Simulation summary

LaRh2Si2 in I4/mmm, #139
functional: r²SCAN
lattice vibrational entropy at 50 K: 10.5 J/(mol K)
lattice vibrational entropy at 100 K: 42.0 J/(mol K)
lattice vibrational entropy at 200 K: 100.5 J/(mol K)
lattice vibrational entropy at 298 K: 143.5 J/(mol K)
lattice vibrational entropy at 600 K: 226.0 J/(mol K)
lattice vibrational entropy at 1000 K: 288.5 J/(mol K)

Hf5GaSn3 in P63/mcm
functional: r²SCAN
lattice vibrational entropy at 50 K: 45.0 J/(mol K)
lattice vibrational entropy at 100 K: 134.1 J/(mol K)
lattice vibrational entropy at 200 K: 265.5 J/(mol K)
lattice vibrational entropy at 298 K: 351.0 J/(mol K)
lattice vibrational entropy at 600 K: 504.9 J/(mol K)
lattice vibrational entropy at 1000 K: 618.3 J/(mol K)

CrZrSnO6 in P42nm, #102
functional: r2SCAN+U
lattice vibrational entropy at 50 K: 7.2 J/(mol K)
lattice vibrational entropy at 100 K: 32.4 J/(mol K)
lattice vibrational entropy at 200 K: 99.0 J/(mol K)
lattice vibrational entropy at 298 K: 158.4 J/(mol K)
lattice vibrational entropy at 600 K: 292.5 J/(mol K)
lattice vibrational entropy at 1000 K: 401.4 J/(mol K)

Ba(ClO4)2·3H2O in P63/m, #176
functional: r²SCAN
lattice vibrational entropy at 50 K: 54 J/(mol K)
lattice vibrational entropy at 100 K: 138 J/(mol K)
lattice vibrational entropy at 200 K: 276 J/(mol K)
lattice vibrational entropy at 298 K: 384 J/(mol K)
lattice vibrational entropy at 600 K: 626 J/(mol K)
lattice vibrational entropy at 1000 K: 834 J/(mol K)
experimental value: standard entropy = 94 cal/(mol K) for Ba(ClO4)2(H2O)3 (298 K)

LiLa4NiO8 in Cmmm, #65
functional: r2SCAN+U
lattice vibrational entropy at 50 K: 25 J/(mol K)
lattice vibrational entropy at 100 K: 91 J/(mol K)
lattice vibrational entropy at 200 K: 224 J/(mol K)
lattice vibrational entropy at 298 K: 329 J/(mol K)
lattice vibrational entropy at 600 K: 549 J/(mol K)
lattice vibrational entropy at 1000 K: 721 J/(mol K)

Ag3CuF7 in Cm, #8
functional: r²SCAN
lattice vibrational entropy at 50 K: 48 J/(mol K)
lattice vibrational entropy at 100 K: 125 J/(mol K)
lattice vibrational entropy at 200 K: 255 J/(mol K)
lattice vibrational entropy at 298 K: 349 J/(mol K)
lattice vibrational entropy at 600 K: 529 J/(mol K)
lattice vibrational entropy at 1000 K: 667 J/(mol K)

α-Na2S2 in P-62m
functional: r²SCAN
lattice vibrational entropy at 50 K: 12.0 J/(mol K)
lattice vibrational entropy at 100 K: 43.6 J/(mol K)
lattice vibrational entropy at 200 K: 96.0 J/(mol K)
lattice vibrational entropy at 298 K: 132.0 J/(mol K)
lattice vibrational entropy at 600 K: 198.8 J/(mol K)
lattice vibrational entropy at 1000 K: 249.2 J/(mol K)
experimental value: standard entropy = 25 cal/(mol K) (298 K)

Y6MnSn2S14 in P3, #143
functional: r²SCAN
lattice vibrational entropy at 50 K: 69 J/(mol K)
lattice vibrational entropy at 100 K: 225 J/(mol K)
lattice vibrational entropy at 200 K: 506 J/(mol K)
lattice vibrational entropy at 298 K: 706 J/(mol K)
lattice vibrational entropy at 600 K: 1090 J/(mol K)
lattice vibrational entropy at 1000 K: 1378 J/(mol K)

thorite (thorium orthosilicate) (ThSiO4)
functional: r²SCAN
lattice vibrational entropy at 50 K: 6.6 J/(mol K)
lattice vibrational entropy at 100 K: 26.4 J/(mol K)
lattice vibrational entropy at 200 K: 69.6 J/(mol K)
lattice vibrational entropy at 298 K: 106.8 J/(mol K)
lattice vibrational entropy at 600 K: 191.4 J/(mol K)
lattice vibrational entropy at 1000 K: 262.2 J/(mol K)

ZrTi2Ga4 in I4/mmm, #139
functional: r²SCAN
lattice vibrational entropy at 50 K: 18.2 J/(mol K)
lattice vibrational entropy at 100 K: 68.6 J/(mol K)
lattice vibrational entropy at 200 K: 158.2 J/(mol K)
lattice vibrational entropy at 298 K: 221.2 J/(mol K)
lattice vibrational entropy at 600 K: 338.8 J/(mol K)
lattice vibrational entropy at 1000 K: 427.0 J/(mol K)

rubidium metavanadate (RbVO3) in Pbcm, #57
functional: r²SCAN
lattice vibrational entropy at 50 K: 21.5 J/(mol K)
lattice vibrational entropy at 100 K: 52.5 J/(mol K)
lattice vibrational entropy at 200 K: 101.0 J/(mol K)
lattice vibrational entropy at 298 K: 136.5 J/(mol K)
lattice vibrational entropy at 600 K: 210.5 J/(mol K)
lattice vibrational entropy at 1000 K: 271.0 J/(mol K)

tin(II) sulfate (SnSO4) in P-1, #2
functional: r2SCAN+rVV10
lattice vibrational entropy at 50 K: 19.2 J/(mol K)
lattice vibrational entropy at 100 K: 49.2 J/(mol K)
lattice vibrational entropy at 200 K: 97.2 J/(mol K)
lattice vibrational entropy at 298 K: 134.4 J/(mol K)
lattice vibrational entropy at 600 K: 216.0 J/(mol K)
lattice vibrational entropy at 1000 K: 285.6 J/(mol K)
experimental value: SnSO4 (Pnma): standard entropy = 138.57 J/(mol K) (298 K)

SrCuCrS3 in Cmcm, #63
functional: r²SCAN
lattice vibrational entropy at 50 K: 15.6 J/(mol K)
lattice vibrational entropy at 100 K: 55.8 J/(mol K)
lattice vibrational entropy at 200 K: 129.6 J/(mol K)
lattice vibrational entropy at 298 K: 182.4 J/(mol K)
lattice vibrational entropy at 600 K: 282.6 J/(mol K)
lattice vibrational entropy at 1000 K: 358.2 J/(mol K)

HfFe4Al8 in I4/mmm
functional: r²SCAN
lattice vibrational entropy at 50 K: 14 J/(mol K)
lattice vibrational entropy at 100 K: 66 J/(mol K)
lattice vibrational entropy at 200 K: 196 J/(mol K)
lattice vibrational entropy at 298 K: 302 J/(mol K)
lattice vibrational entropy at 600 K: 512 J/(mol K)
lattice vibrational entropy at 1000 K: 673 J/(mol K)

nickel(II) oxalate (NiC2O4) in P21/c, #14
functional: r2SCAN+U
lattice vibrational entropy at 50 K: 4.2 J/(mol K)
lattice vibrational entropy at 100 K: 21.0 J/(mol K)
lattice vibrational entropy at 200 K: 61.6 J/(mol K)
lattice vibrational entropy at 298 K: 98.0 J/(mol K)
lattice vibrational entropy at 600 K: 182.7 J/(mol K)
lattice vibrational entropy at 1000 K: 259.0 J/(mol K)

Ba2Bi2Si4O13 in C2/c, #15
functional: r²SCAN
lattice vibrational entropy at 50 K: 46 J/(mol K)
lattice vibrational entropy at 100 K: 136 J/(mol K)
lattice vibrational entropy at 200 K: 300 J/(mol K)
lattice vibrational entropy at 298 K: 435 J/(mol K)
lattice vibrational entropy at 600 K: 731 J/(mol K)
lattice vibrational entropy at 1000 K: 979 J/(mol K)

rock-salt NaF in Fm-3m
functional: r²SCAN
lattice vibrational entropy at 50 K: 1.8 J/(mol K)
lattice vibrational entropy at 100 K: 10.6 J/(mol K)
lattice vibrational entropy at 200 K: 32.4 J/(mol K)
lattice vibrational entropy at 298 K: 49.2 J/(mol K)
lattice vibrational entropy at 600 K: 82.2 J/(mol K)
lattice vibrational entropy at 1000 K: 107.2 J/(mol K)
experimental value: standard entropy = 51.5 J/(mol K) (villiaumite, 298 K)

TlPrTe2 in R-3m, #166
functional: r2SCAN+rVV10
lattice vibrational entropy at 50 K: 47.6 J/(mol K)
lattice vibrational entropy at 100 K: 102.0 J/(mol K)
lattice vibrational entropy at 200 K: 166.4 J/(mol K)
lattice vibrational entropy at 298 K: 205.2 J/(mol K)
lattice vibrational entropy at 600 K: 274.4 J/(mol K)
lattice vibrational entropy at 1000 K: 325.6 J/(mol K)

NaClO4·2H2O in P-1, #2
functional: r2SCAN+rVV10
lattice vibrational entropy at 50 K: 30 J/(mol K)
lattice vibrational entropy at 100 K: 77 J/(mol K)
lattice vibrational entropy at 200 K: 156 J/(mol K)
lattice vibrational entropy at 298 K: 221 J/(mol K)
lattice vibrational entropy at 600 K: 364 J/(mol K)
lattice vibrational entropy at 1000 K: 487 J/(mol K)

BaTiN2 in P4/nmm, #129
functional: r²SCAN
lattice vibrational entropy at 50 K: 8.8 J/(mol K)
lattice vibrational entropy at 100 K: 27.2 J/(mol K)
lattice vibrational entropy at 200 K: 62.4 J/(mol K)
lattice vibrational entropy at 298 K: 90.8 J/(mol K)
lattice vibrational entropy at 600 K: 152.0 J/(mol K)
lattice vibrational entropy at 1000 K: 200.8 J/(mol K)

Ti4N3 in Cmmm, #65
functional: r²SCAN
lattice vibrational entropy at 50 K: 2.1 J/(mol K)
lattice vibrational entropy at 100 K: 16.1 J/(mol K)
lattice vibrational entropy at 200 K: 62.3 J/(mol K)
lattice vibrational entropy at 298 K: 107.8 J/(mol K)
lattice vibrational entropy at 600 K: 210.7 J/(mol K)
lattice vibrational entropy at 1000 K: 295.4 J/(mol K)

Ba2Ni(BO3)2 in C2/m
functional: r2SCAN+U
lattice vibrational entropy at 50 K: 20 J/(mol K)
lattice vibrational entropy at 100 K: 65 J/(mol K)
lattice vibrational entropy at 200 K: 153 J/(mol K)
lattice vibrational entropy at 298 K: 223 J/(mol K)
lattice vibrational entropy at 600 K: 375 J/(mol K)
lattice vibrational entropy at 1000 K: 504 J/(mol K)

La4Ga6O15 in Ima2, #46
functional: r²SCAN
lattice vibrational entropy at 50 K: 48 J/(mol K)
lattice vibrational entropy at 100 K: 155 J/(mol K)
lattice vibrational entropy at 200 K: 370 J/(mol K)
lattice vibrational entropy at 298 K: 548 J/(mol K)
lattice vibrational entropy at 600 K: 925 J/(mol K)
lattice vibrational entropy at 1000 K: 1230 J/(mol K)

RbScO2 in P63/mmc
functional: r²SCAN
lattice vibrational entropy at 50 K: 6.0 J/(mol K)
lattice vibrational entropy at 100 K: 23.6 J/(mol K)
lattice vibrational entropy at 200 K: 60.8 J/(mol K)
lattice vibrational entropy at 298 K: 92.0 J/(mol K)
lattice vibrational entropy at 600 K: 155.2 J/(mol K)
lattice vibrational entropy at 1000 K: 204.4 J/(mol K)